DFT results

IKO6Ti [P312] was studied in r2SCAN meta-GGA, where its optical dielectric constant equals 3.43.
Within r2SCAN meta-GGA, KNi2S3 [R-3m] is found to have an optical dielectric constant of 9.83, a min. optical phonon freq. (Γ point) of 88 cm-1 and a highest phonon frequency at Γ with the non-analytical term correction of 377 cm-1.
AgLaO2 [R-3m] was studied in r2SCAN meta-GGA, where its optical dielectric constant equals 4.48, its min. optical phonon freq. (Γ point) equals 84 cm-1 and its highest phonon frequency at Γ with the non-analytical term correction equals 615 cm-1.
Within r2SCAN meta-GGA, chalcopyrite CuAlS2 [I-42d] is found to have an optical dielectric constant of 6.00, a min. optical phonon freq. (Γ point) of 82 cm-1, a highest phonon frequency at Γ with the non-analytical term correction of 492 cm-1 and a mean infrared-active phonon frequency of 341 cm-1.